{"compound": "cubic TiRh2Be", "space_group": "Fm-3m, no. 225", "method": "phonons alone in r²SCAN, at 300 K", "r2SCAN electron mean free path at room temperature [nm]": 57.7}
{"compound": "tetragonal LiSc4Ru2Al", "space_group": "P4/mmm, no. 123", "method": "phonons alone in r²SCAN, at 300 K", "r2SCAN electron mean free path at room temperature [nm]": 7.7}
{"compound": "hexagonal Au3Cd", "space_group": "P63/mmc, no. 194", "method": "phonons alone in r²SCAN, at 300 K", "r2SCAN electron mean free path at room temperature [nm]": 16.3}
{"compound": "tetragonal Y3InH4", "space_group": "P4/mmm, no. 123", "method": "phonons alone in r²SCAN, at 300 K", "r2SCAN electron mean free path at room temperature [nm]": 9.1}